DFT results

r2SCAN+rVV10 gives K2NpSnS4 [P2/m] a volume of the unit cell of 212.6 Å³ and a number of atoms in the cell of 8.
MACE-MPA-0 (machine-learned potential) predicts that Pb3Sn3Te5Se [C2/m] has a volume of the unit cell (48 atoms) of 1594 Å³.
MS0 gives rhombohedral KSbSe$_{2}$ [R-3m] a volume of the unit cell (hexagonal axes) of 355.0 Å³, a number of atoms in the cell of 12 and a volume per atom of 29.58 Å³.
sX-LDA gives cubic Cs$_{2}$NpBr$_{6}$ [Fm-3m] a volume of the unit cell of 1262 Å³ and a number of formula units Z of 4.
GAM gives V4C2AsSe [P-6m2] a volume of the unit cell of 94.38 Å³ and a number of atoms in the cell of 8.
r2SCAN+rVV10 gives orthorhombic K$_{3}$GaCl$_{6}$ [Cmc2$_{1}$] a volume of the unit cell of 1252 Å³ and a number of formula units Z of 4.
AM05 predicts that TiAl3 [P63/mmc] has a volume of the unit cell (Z = 2) of 123.8 Å³.
PET-MAD-S 1.6 (machine-learned potential) gives rhombohedral AgPt$_{2}$Zn$_{2}$Ga$_{2}$ [R-3m] a volume of the unit cell (hexagonal axes, Z = 3) of 334.5 Å³ and a volume per atom of 15.93 Å³.